DFT results

PBE gives orthorhombic CsKPdBr₄ (Pmmm, No. 47) a volume of the conventional unit cell of 283.0 Å³ and a number of formula units Z of 1.
PBE predicts that trigonal Ga₃N₂Sb (P3m1, No. 156) has a conventional cell volume of 101.8 Å³, a number of formula units Z of 1 and a volume per atom of 16.96 Å³.
MS2 predicts that Be4IrIn (F-43m) has a cell volume V (24 atoms) of 253.7 Å³.
vdW-DF gives orthorhombic SiC₃ (Imm2, No. 44) a unit cell volume (16 atoms) of 135.4 Å³ and a volume per atom of 8.466 Å³.
r²SCAN predicts that tetragonal TiW₇ (P4/mmm, No. 123) has a unit cell volume of 126.6 Å³ and a number of formula units Z of 1.
rigid-ion Morse (force field) gives Ba2SrTi3O9 (Cmmm) a unit cell volume (30 atoms) of 377.2 Å³ and a volume per atom of 12.57 Å³.
MACE-MPA-0 (machine-learned potential) predicts that rhombohedral Ti₅Al₂CN₂ (R3̄m, No. 166) has a cell volume V (hexagonal axes, 30 atoms) of 380.2 Å³ and a volume per atom of 12.67 Å³.
r²SCAN predicts that rhombohedral ordered Ga₀.₄In₀.₆As (R3m, No. 160) has a conventional cell volume (hexagonal axes, 30 atoms) of 785.9 Å³ and a volume per atom of 26.20 Å³.
r²SCAN predicts that CaH4C4O6 (C2221) has a volume of the unit cell of 544.8 Å³ and a number of formula units Z of 4.
r²SCAN gives BaPbSn2O6 (P4/mmm) a cell volume V of 138.7 Å³, a number of atoms in the cell of 10 and a volume per atom of 13.87 Å³.
PBE gives orthorhombic LaLuS₃ (Cmcm, No. 63) a volume of the conventional unit cell (20 atoms) of 475.6 Å³ and a volume per atom of 23.78 Å³.
PET-OMat-S (machine-learned potential) gives orthorhombic CoNiAl₂ (Amm2, No. 38) a volume of the unit cell of 99.49 Å³ and a number of atoms in the cell of 8.
PET-OMat-S (machine-learned potential) gives rhombohedral Sn₄S₇Se (R3m, No. 160) a unit cell volume (hexagonal axes) of 888.1 Å³ and a number of formula units Z of 3.
r²SCAN predicts that hexagonal FeIr₃ (P6̄m2, No. 187) has a unit cell volume of 55.16 Å³ and a number of atoms in the cell of 4.
r²SCAN gives tetragonal SrAl₃Ge₂ (P4/nmm, No. 129) a unit cell volume (24 atoms) of 512.9 Å³ and a volume per atom of 21.37 Å³.
r²SCAN gives Ti2Rh2In (P4/mbm) a cell volume (10 atoms) of 162.7 Å³.
SevenNet-0 (machine-learned potential) gives cubic TiMnFe₄ (F4̄3m, No. 216) a unit cell volume of 298.3 Å³ and a number of atoms in the cell of 24.
r2SCAN+rVV10 gives trigonal cesium hexafluorohafnate (P3̄m1, No. 164) a unit-cell volume of 169.1 Å³, a number of atoms in the cell of 9 and a volume per atom of 18.79 Å³.
LDA predicts that rhombohedral NaPbSeCl (R3m, No. 160) has a unit cell volume (hexagonal axes, Z = 3) of 304.0 Å³.
HSEsol predicts that AuSn (I4/mmm) has a cell volume V (Z = 2) of 89.44 Å³.
r2SCAN+D3(BJ) predicts that ideal β-cristobalite germania has a unit cell volume (24 atoms) of 503.9 Å³ and a volume per atom of 21.00 Å³.
PBE gives rhombohedral Li₂TaSbO₆ (R3, No. 146) a cell volume (hexagonal axes) of 322.0 Å³ and a number of formula units Z of 3.
PBE predicts that tetragonal Ba₂SnPbO₆ (I4/mmm, No. 139) has a volume of the unit cell of 310.6 Å³, a number of formula units Z of 2 and a volume per atom of 15.53 Å³.
r²SCAN predicts that tetragonal Pd₁₂Au₃Sb (P4/mmm, No. 123) has a volume of the conventional unit cell (16 atoms) of 251.0 Å³ and a volume per atom of 15.69 Å³.